Computed values

Crystal	Space group	Method	Result
wurtzite InN	P63mc	MACE-MPA-0 (machine-learned potential)	unit cell volume 64.68 Å³; number of atoms in the cell 4; volume per atom 16.17 Å³
fluorite-type SiO₂	Fm3̄m	GGA-PBE	unit cell volume 96.95 Å³; number of formula units Z 4
NiRuSn4	I4/mcm	r²SCAN	unit cell volume (24 atoms) 466.6 Å³
TmAgPb	P6̄2m	r²SCAN	unit cell volume 214.7 Å³; number of formula units Z 3; volume per atom 23.85 Å³